Fe3PbSb2 (space group P-6m2, hexagonal) / PBEsol+DMFT / electronic specific heat coefficient 247.74 mJ/(mol K²)
ordered RuCoCuAl0.5Ga0.5 (space group P4mm, tetragonal), 2 + 2 superlattice / PBEsol+DMFT / electronic specific heat coefficient 20.464 mJ/(mol K²)
Sr2Rh4CuSb3 (space group P-4m2, tetragonal) / PBEsol+DMFT / electronic specific heat coefficient 17.81 mJ/(mol K²)
ZrNb2ReS8 (space group P3m1), +1.6% biaxial strain in the (0001) plane, other dimensions held / PBEsol+DMFT (remark: doubtful: the k-mesh, or the interpolation on it, may be too coarse) / electronic specific heat coefficient 23.78 mJ/(mol K²)
CrCo2Zn (space group Fm-3m, cubic) / PBEsol+DMFT / electronic specific heat coefficient 64.36 mJ/(mol K²)
IrCo2NiGa4 (10-10) (space group R-3m, rhombohedral), 3.6 Å film / PBEsol+DMFT / electronic specific heat coefficient 66.256 mJ/(mol K²)
Ti2Nb2C3 (space group C2/m) / PBEsol+DMFT / electronic specific heat coefficient 5.957 mJ/(mol K²)
ZrCoSi (001) (space group Pnma, orthorhombic), 7.0 Å film / PBEsol+DMFT / electronic specific heat coefficient 11.232 mJ/(mol K²)
Zr2VGa3 (space group R-3m, rhombohedral) / PBEsol+DMFT / electronic specific heat coefficient 21.732 mJ/(mol K²)
Cr5Cu (space group P2/m, monoclinic) / PBEsol+DMFT / electronic specific heat coefficient 16.440 mJ/(mol K²)
CoRu7 (space group Fm-3m, cubic) / PBEsol+DMFT / electronic specific heat coefficient 24.888 mJ/(mol K²)
Ru2CoNi2Al3 (space group R3m, rhombohedral) / PBEsol+DMFT / electronic specific heat coefficient 89.12 mJ/(mol K²)
TaMn2Si (space group Fm-3m, cubic) / PBEsol+DMFT / electronic specific heat coefficient 14.340 mJ/(mol K²)
VSn2 (space group P6422, hexagonal), on the lattice of NbSn2 / PBEsol+DMFT / electronic specific heat coefficient 18.861 mJ/(mol K²)
Ir2RhAg (space group Pmm2, orthorhombic) / PBEsol+DMFT / electronic specific heat coefficient 10.424 mJ/(mol K²)
NbZn2Co (space group P4/mmm, tetragonal) / PBEsol+DMFT / electronic specific heat coefficient 10.188 mJ/(mol K²)
Ir4Co3Ni3 (space group P4/mmm, tetragonal), 1 + 1 superlattice / PBEsol+DMFT / electronic specific heat coefficient 64.54 mJ/(mol K²)
Ni5Ag3 (space group Fmmm, orthorhombic), -3.6% uniaxial strain along [100] / PBEsol+DMFT / electronic specific heat coefficient 126.00 mJ/(mol K²)
ordered Cr2Al0.5Ga0.5 (space group P4/nmm, tetragonal) / PBEsol+DMFT / electronic specific heat coefficient 9.297 mJ/(mol K²)
Hf2CoAl3 (space group Cmmm) / PBEsol+DMFT / electronic specific heat coefficient 14.334 mJ/(mol K²)
YTiPt (space group P-62m, hexagonal) / PBEsol+DMFT / electronic specific heat coefficient 6.723 mJ/(mol K²)
Ni2ZrGe2 (space group I4/mmm, tetragonal) / PBEsol+DMFT / electronic specific heat coefficient 6.945 mJ/(mol K²)
MgHf2Ni9 (space group P4/mmm, tetragonal), +0.8% biaxial strain in the (001) plane / PBEsol+DMFT / electronic specific heat coefficient 42.12 mJ/(mol K²)
VMnIrPt (space group Pmmm, orthorhombic) / PBEsol+DMFT / electronic specific heat coefficient 34.168 mJ/(mol K²)
La4CuO7 (space group C2/m, monoclinic), -1.6% uniaxial strain along [100] / PBEsol+DMFT / electronic specific heat coefficient 2.44 mJ/(mol K²)
ScRh4In3 (space group R-3m) / PBEsol+DMFT / electronic specific heat coefficient 10.136 mJ/(mol K²)
Ag2CoSn (space group P63/mmc, hexagonal), on the lattice of Mg2CoSn / PBEsol+DMFT / electronic specific heat coefficient 18.644 mJ/(mol K²)
Co3Ag2Cu3 (space group P3m1, trigonal) / PBEsol+DMFT / electronic specific heat coefficient 101.12 mJ/(mol K²)
NiAg2Cu4 (space group R3m, rhombohedral), at 15 GPa / PBEsol+DMFT / electronic specific heat coefficient 9.695 mJ/(mol K²)
WMnNi2 (space group I4/mmm) / PBEsol+DMFT / electronic specific heat coefficient 30.948 mJ/(mol K²)
Sc4RuZnGa2 (space group R-3m, rhombohedral) / PBEsol+DMFT / electronic specific heat coefficient 10.232 mJ/(mol K²)
NiAuSnSb (space group P3m1), (11-20) surface, 6.2 Å film / PBEsol+DMFT / electronic specific heat coefficient 6.348 mJ/(mol K²)